Task: estimate the the study of a defect in HSE06 (in r2SCAN's lattice) result for Fe on the Ca site (Fe_Ca) in Ca₂Ge₇O₁₆ (#117).
Answer: HSE06 donor charge transition level below the conduction band minimum 3.19 eV and HSE06 depth of the defect's deepest level from the nearer band edge 1.91 eV

Task: estimate the the study of a defect in HSE06 (with r2SCAN's lattice and size correction) result for S on C's site in 3C-SiC (F-43m).
Answer: HSE06 donor charge transition level below the conduction band minimum 0.00 eV and HSE06 depth of the defect's deepest level from the nearer band edge 0.31 eV

Task: estimate the the study of a defect in HSE06 (with r2SCAN's lattice and size correction) result for Bi on the Zn site (Bi_Zn) in ZnBe₃Te₄ (#215).
Answer: HSE06 donor charge transition level below the conduction band minimum 0.96 eV, defect acceptor ionization energy EA − EV calculated with HSE06 2.10 eV and HSE06 depth of the defect's deepest level from the nearer band edge 0.96 eV